Calculated properties

r²SCAN with HSE06 band edges run on Cd₂OSe (No. 122), oxygen interstitial finished: transition level below conduction band (+2/+1) = 0.76 eV, transition level above valence band (+1/0) = 0.30 eV, transition level below conduction band (+1/0) = 0.54 eV
DD-RSH-CAM run on wurtzite-stannite Cu₂CdGeS₄ (No. 31), chromium replacing copper finished: transition level below conduction band (+1/0) = 0.61 eV
DD-RSH-CAM run on Te2SO7 (Pmn21), V on Te's site finished: transition level below conduction band (+1/0) = 5.29 eV, transition level above valence band (0/-1) = 2.03 eV, transition level below conduction band (0/-1) = 4.27 eV
r²SCAN with HSE06 band edges run on α-Mg₂V₂O₇, cobalt replacing magnesium, site 4e at 0.15 0.12 0.46 finished: transition level below conduction band (+2/+1) = 4.11 eV, transition level above valence band (+1/0) = 2.13 eV, transition level below conduction band (+1/0) = 2.65 eV, transition level above valence band (0/-1) = 4.01 eV
r²SCAN with HSE06 band edges run on CaIn₂O₄ (calcium indium oxide) (No. 227), oxygen interstitial finished: transition level below conduction band (+2/+1) = 3.42 eV, transition level above valence band (+1/0) = 0.90 eV, transition level below conduction band (+1/0) = 2.67 eV, transition level above valence band (0/-1) = 2.82 eV, transition level below conduction band (0/-1) = 0.74 eV
DD-RSH-CAM run on palmierite (K₂Pb(SO₄)₂), vanadium replacing lead finished: transition level below conduction band (+2/+1) = 7.25 eV, transition level above valence band (+1/0) = 3.56 eV, transition level below conduction band (+1/0) = 4.55 eV, transition level above valence band (0/-1) = 7.14 eV, transition level below conduction band (0/-1) = 0.97 eV
r²SCAN with HSE06 band edges run on Ba₃(BO₃)As (No. 194), nitrogen replacing oxygen (remark: further charges may be stable) finished: transition level below conduction band (0/-1) = 1.66 eV
r²SCAN with HSE06 band edges run on ferroelectric orthorhombic HfO₂, lithium replacing hafnium finished: transition level below conduction band (+1/0) = 5.28 eV, transition level above valence band (0/-1) = 0.98 eV, transition level below conduction band (0/-1) = 5.11 eV, transition level above valence band (-1/-3) = 1.56 eV, transition level below conduction band (-1/-3) = 4.52 eV
r²SCAN with HSE06 band edges run on geikielite (MgTiO3) (R-3), interstitial O (remark: further charges may be stable) finished: transition level below conduction band (+4/+3) = 5.17 eV, transition level above valence band (+3/+1) = 0.85 eV, transition level below conduction band (+3/+1) = 4.46 eV, transition level above valence band (+1/0) = 1.37 eV, transition level below conduction band (+1/0) = 3.94 eV
HSE06 hybrid DFT run on B4 ZnO, chlorine replacing oxygen (remark: further charges may be stable) finished: transition level below conduction band (+1/0) = 0.03 eV
r²SCAN with HSE06 band edges run on NbO(AsO₄) (No. 85), arsenic-on-niobium antisite (remark: further charges may be stable) finished: transition level below conduction band (+2/+1) = 3.82 eV, transition level above valence band (+1/0) = 1.84 eV, transition level below conduction band (+1/0) = 3.00 eV, transition level above valence band (0/-2) = 3.48 eV, transition level below conduction band (0/-2) = 1.35 eV
r²SCAN with HSE06 band edges run on α-ZnP2O6 (C2/c), S on O's site, site 8f at 0.12 0.07 0.66 (remark: further charges may be stable) finished: transition level below conduction band (+3/+2) = 7.07 eV, transition level above valence band (+2/+1) = 1.37 eV, transition level below conduction band (+2/+1) = 5.71 eV, transition level above valence band (+1/0) = 1.68 eV, transition level below conduction band (+1/0) = 5.40 eV
r²SCAN with HSE06 band edges run on NiAs-type BaO (No. 194), nickel replacing barium finished: transition level below conduction band (+2/+1) = 3.33 eV, transition level above valence band (+1/0) = 1.27 eV, transition level below conduction band (+1/0) = 2.54 eV, transition level above valence band (0/-1) = 2.25 eV, transition level below conduction band (0/-1) = 1.55 eV
HSE06 hybrid DFT run on CuAsO4 (C2/m), Mo on As's site (remark: further charges may be stable) finished: transition level below conduction band (+1/0) = 0.96 eV
r²SCAN+rVV10 with HSE06 band edges run on Bi₄SiSe₇ (No. 164), bismuth vacancy, site 2d at 1/3 2/3 0.15 (remark: further charges may be stable; By its imaginary polar vibration the perfect crystal would distort at 0 K, and these numbers are for the undistorted form) finished: transition level below conduction band (+1/0) = 0.49 eV, transition level above valence band (0/-1) = 0.64 eV, transition level below conduction band (0/-1) = 0.17 eV